| Compound | Theory | Remark | Work of separation [J/m²] |
|---|---|---|---|
| LaMg₂(111) on a LaFeO₃(110) substrate | r2SCAN+rVV10 | this method failed a lab check: work of separation | 2.34 |